We ran DFT (r2SCAN) on monoclinic Ra₃V₄O₁₃ (radium vanadium oxide) (space group C2/c) and found that its unit-cell volume (80 atoms) is 1418 Å³.

We ran DFT (r2SCAN) on cubic Ru₂VSb (ruthenium vanadium antimonide) (space group Fm3̄m) and found that its unit-cell volume is 241.0 Å³ and its number of formula units Z is 4.